Crystal & Symmetry & Method & Result \\
\hline
TlAlSb2 & P-4m2 & DFT (PBEsol) & cell volume (4 atoms) 130.9 Å³ \\
TbTl7 & Fm-3m & r2SCAN meta-GGA & unit cell volume (Z = 4) 899.8 Å³; volume per atom 28.12 Å³ \\
Lu$_8$Si$_4$O$_{21}$ & P1, no. 1 & r2SCAN meta-GGA & unit cell volume (33 atoms) 413.5 Å³ \\
AlAg$_2$Co & P3m1, no. 156 & DFT-LDA & volume of the unit cell (4 atoms) 56.94 Å³ \\
Zr$_2$P$_3$I$_3$ & Pm, no. 6 & r2SCAN+D3(BJ) & unit cell volume (Z = 1) 214.2 Å³ \\
Na4WMo3O14 & P21 & r2SCAN+rVV10 & conventional cell volume 531.1 Å³; number of formula units Z 2 \\
Ti2RuIr & P4/mmm & r2SCAN meta-GGA & cell volume 58.56 Å³; number of formula units Z 1 \\
ZnC$_2$H$_6$ & Pnnm, no. 58 & r2SCAN+rVV10 & unit cell volume 169.9 Å³; number of formula units Z 2; volume per atom 9.440 Å³ \\